| formula | symmetry | case | theory | remark | result |
|---|---|---|---|---|---|
| Zr-Mn-Zn compound ZrMn2Zn3 | No. 123 | - | LDA | not the ground state | total magnetic moment per atom 0.95 μ_B/atom |
| manganese titanium fluoride MnTiF6 | No. 225 | - | PBEsol | without LO-TO splitting | ω_max(Γ) 616 cm^-1 |
| Sm-Pt-Al compound SmPtAl | No. 62 | - | r²SCAN | - | per-atom electron population of the occupied Sm(5d) states 2.2; centroid of the occupied Sm 5d PDOS (E_F = 0) -2.78 eV; per-atom electron population of the occupied Pt(5d) states 9.0; centroid of the occupied Pt 5d PDOS (E_F = 0) -3.92 eV; per-atom electron population of the occupied Al(3p) states 2.2; centroid of the occupied Al 3p PDOS (E_F = 0) -3.02 eV |
| Sr4HfTi3O12 | Cmmm | electrons | HSE06 + spin-orbit coupling | - | thermopower S with 1e+18 carriers/cm³ at 600 K -588 uV/K; thermopower S with 1e+19 carriers/cm³ at 600 K -390 uV/K; thermopower S with 1e+20 carriers/cm³ at 600 K -194 uV/K; thermopower S with 1e+21 carriers/cm³ at 600 K -77 uV/K |